Computed values

| Crystal | Space group | Method | Remark | Result |
|---|---|---|---|---|
| rhombohedral Zr<sub>2</sub>Si<sub>3</sub>C<sub>3</sub>Sn<sub>2</sub> | No. 160 | LDA | - | conventional cell volume (hexagonal axes) 476.7 Å³; number of atoms in the cell 30 |
| tetragonal Nb-Mo-Pd compound NbMoPd | No. 129 | PET-OMAD-S (machine-learned potential) | - | unit cell volume (Z = 2) 94.90 Å³ |
| orthorhombic zirconium titanium niobium silicide (ZrTi<sub>2</sub>NbSi<sub>8</sub>) | No. 38 | PBE | - | unit cell volume (Z = 2) 364.2 Å³; volume per atom 15.18 Å³ |
| orthorhombic hafnium tantalum vanadium oxide (HfTa<sub>2</sub>VO<sub>8</sub>) | No. 21 | PET-OMat-S (machine-learned potential) | - | unit cell volume (24 atoms) 323.6 Å³ |
| malayaite (CaSnSiO<sub>5</sub>) | - | LDA | - | volume of the unit cell 379.2 Å³; number of atoms in the cell 32 |
| KCN | Imm2 | r2SCAN | - | unit-cell volume 135.8 Å³; number of formula units Z 2 |
| defect chalcopyrite CdIn<sub>2</sub>Te<sub>4</sub> | - | vdW-DF-cx | - | volume of the unit cell 484.6 Å³; number of formula units Z 2 |
| hexagonal Zr-Ni-Ga compound ZrNiGa | No. 189 | PBE | - | volume of the unit cell (Z = 3) 142.7 Å³ |
| MgCdSTe | R3m | HSE06 | - | unit cell volume (hexagonal axes) 346.3 Å³; number of formula units Z 3 |
| MgCd2ZnO4 | Pm | LDA | - | unit cell volume 108.1 Å³; number of formula units Z 1; volume per atom 13.52 Å³ |
| tetragonal potassium cadmium phosphide (KCdP) | No. 129 | PET-OMat-S+D3(BJ) (machine-learned potential) | - | conventional cell volume (6 atoms) 149.6 Å³ |
| rhombohedral RbO<sub>3</sub>F | No. 160 | r2SCAN | doubtful | cell volume (hexagonal axes, Z = 3) 283.0 Å³ |
| orthorhombic ScTaMnFeSi<sub>2</sub> | No. 26 | r2SCAN | - | volume of the conventional unit cell 175.9 Å³; number of atoms in the cell 12 |
| H2Al2TeSeO10 | C2 | HSE06 | - | unit cell volume 356.7 Å³; number of atoms in the cell 32; volume per atom 11.15 Å³ |
| trigonal magnesium cadmium zinc sulfide (MgCd<sub>2</sub>ZnS<sub>4</sub>) | No. 156 | PBEsol | - | unit-cell volume 182.7 Å³; number of formula units Z 1; volume per atom 22.83 Å³ |
| triclinic Al<sub>4</sub>SeS<sub>3</sub>Cl<sub>4</sub> | No. 1 | MACE-MPA-0+D3(BJ) (machine-learned potential) | - | unit cell volume 304.6 Å³; number of atoms in the cell 12 |
| hambergite (Be<sub>2</sub>(BO<sub>3</sub>)(OH)) | - | r2SCAN+rVV10 | - | unit cell volume (Z = 8) 516.5 Å³ |
| hexagonal WSi<sub>2</sub> | - | PET-MAD-S 1.6 (machine-learned potential) | - | unit-cell volume (Z = 3) 119.3 Å³; volume per atom 13.26 Å³ |
| cubic magnesium oxide (MgO) | No. 225 | rigid-ion Morse (force field) | - | cell volume V (Z = 4) 76.24 Å³ |
| orthorhombic indium gallium sulfide (InGaS<sub>3</sub>) | No. 36 | HSE06+D3 | - | volume of the conventional unit cell (Z = 4) 430.0 Å³; volume per atom 21.50 Å³ |
| monoclinic Y<sub>3</sub>ScGeBiS<sub>2</sub> | No. 6 | HSE06 | - | unit-cell volume 190.8 Å³; number of atoms in the cell 8 |
| tetragonal magnesium tin oxide (MgSn<sub>3</sub>O<sub>4</sub>) | No. 99 | PBE+D3(BJ) | - | unit cell volume (Z = 1) 138.2 Å³ |
| tetragonal titanium niobium oxide (TiNbO<sub>4</sub>) | No. 109 | r2SCAN | - | unit cell volume (Z = 4) 267.7 Å³ |
| monoclinic SnSi<sub>3</sub>Ge<sub>2</sub>N<sub>8</sub> | No. 6 | MACE-MPA-0+D3(BJ) (machine-learned potential) | - | unit cell volume 166.9 Å³; number of formula units Z 1 |
| monoclinic Te<sub>2</sub>P<sub>2</sub>Se | No. 12 | LDA | - | volume of the unit cell 233.8 Å³; number of formula units Z 2; volume per atom 23.38 Å³ |
| ilmenite MgTiO<sub>3</sub> | - | PET-MAD-S 1.6+D3(BJ) (machine-learned potential) | - | volume of the conventional unit cell (hexagonal axes) 303.1 Å³; number of atoms in the cell 30 |
| triclinic Zn<sub>5</sub>CdS<sub>2</sub>Se<sub>4</sub> | No. 1 | Stillinger-Weber (force field) | - | cell volume 271.6 Å³; number of atoms in the cell 12 |
| monoclinic Ga<sub>4</sub>TeS<sub>3</sub> | No. 6 | rev-vdW-DF2 | - | volume of the unit cell 194.1 Å³; number of formula units Z 1 |
| SrCa2TeO6 | Pc | r2SCAN | - | cell volume V (20 atoms) 269.8 Å³; volume per atom 13.49 Å³ |
| orthorhombic iron germanide (Fe<sub>5</sub>Ge) | No. 65 | r2SCAN | - | volume of the conventional unit cell (Z = 2) 145.4 Å³ |
| defect stannite ZnGa<sub>2</sub>Se<sub>4</sub> | - | r2SCAN+rVV10 | - | unit cell volume 329.8 Å³; number of atoms in the cell 14; volume per atom 23.56 Å³ |
| ScZrGe | P4/nmm | r2SCAN | - | volume of the conventional unit cell (Z = 2) 125.2 Å³; volume per atom 20.86 Å³ |